First-principles data

According to GGA-PBEsol, ZrNiGe (Pnma) has a conventional cell volume (Z = 4) of 182.9 Å³ and a volume per atom of 15.24 Å³. According to rigid-ion Morse (force field), Mg3Zn2O5 (C2/m) has a conventional cell volume of 186.7 Å³ and a number of atoms in the cell of 20. At the r2SCAN+rVV10 level, AgHg₃Cl₈ (P1̄) shows a conventional cell volume of 309.5 Å³, a number of formula units Z of 1 and a volume per atom of 25.79 Å³. According to r2SCAN+rVV10, CsHf₈N₁₀ (R3̄m) has a conventional cell volume (hexagonal axes, 114 atoms) of 1640 Å³ and a volume per atom of 14.39 Å³. At the HISS+SOC level, BaAgSi₆ (P4/mmm) shows a conventional cell volume (Z = 1) of 154.9 Å³. According to r²SCAN, MgBeS₂ (I4̄2d) has a conventional cell volume (16 atoms) of 290.4 Å³. According to r²SCAN, BaAg3Ga (Imma) has a conventional cell volume (20 atoms) of 500.6 Å³. At the r²SCAN level, Pb2Hf7O16 (R-3) shows a conventional cell volume (hexagonal axes, Z = 3) of 939.2 Å³. At the r²SCAN level, Ca2TiIr4Ge3 (P-4m2) shows a conventional cell volume (Z = 1) of 180.7 Å³. At the PET-OMat-S (machine-learned potential) level, Mg₃ZnSe₃Te (Pm) shows a conventional cell volume of 222.0 Å³ and a number of formula units Z of 1. According to SCAN+rVV10, In₃Ga₂AlP₂As₄ (P1) has a conventional cell volume (Z = 1) of 291.2 Å³ and a volume per atom of 24.27 Å³. According to GGA-PBEsol, CsBiCl₆ (R3̄m) has a conventional cell volume (hexagonal axes, 24 atoms) of 813.8 Å³. At the MACE-MPA-0 (machine-learned potential) level, FePt₄Pd₄ (I4/mmm) shows a conventional cell volume (Z = 2) of 273.2 Å³. According to MACE-MPA-0 (machine-learned potential), Li2LaIn (Fm-3m) has a conventional cell volume of 354.6 Å³ and a number of atoms in the cell of 16. According to r²SCAN, MoRu₆Al₅ (Cmmm) has a conventional cell volume of 324.5 Å³ and a number of atoms in the cell of 24. At the r2SCAN+U level, CsTiVF6 (Imma) shows a conventional cell volume of 594.0 Å³, a number of formula units Z of 4 and a volume per atom of 16.50 Å³.